Calculated properties

GGA-PBEsol gives Ta3Nb2Si2C3 [Imm2] a unit cell volume (Z = 2) of 264.3 Å³ and a volume per atom of 13.22 Å³.

PET-OMat-S+D3(BJ) (machine-learned potential) predicts that MgAg2SiTe4 [I-42m, #121] has a unit cell volume (Z = 2) of 488.2 Å³.

r²SCAN gives SnCN2 [R-3m] a unit cell volume (hexagonal axes, Z = 3) of 194.8 Å³.

r²SCAN predicts that SrP2O6 [Pc] has a unit cell volume of 245.3 Å³ and a number of formula units Z of 2.

HSE gives magnesium tantalate [Pbcn, #60] a unit cell volume (Z = 4) of 403.9 Å³ and a volume per atom of 11.22 Å³.

r2SCAN+rVV10 predicts that ZrV2S2Se4 [C2, #5] has a unit cell volume of 381.1 Å³ and a number of atoms in the cell of 18.

PET-MAD-S 1.6 (machine-learned potential) predicts that AuCuGe2 [P-3m1, #164] has a unit cell volume of 69.27 Å³ and a number of atoms in the cell of 4.

HSE06+D3 gives zinc-blende CdTe [F-43m] a unit cell volume (Z = 4) of 267.4 Å³.